{"compound": "Al3IrTa2", "space_group": "P63/mmc", "method": "DFT (r2SCAN)", "unit-cell volume (Z = 2) [Å³]": 183.1, "volume per atom [Å³]": 15.26}
{"compound": "F4Lu2O3Zr", "space_group": "Aem2", "method": "DFT (r2SCAN)", "unit cell volume (40 atoms) [Å³]": 458.8, "volume per atom [Å³]": 11.47}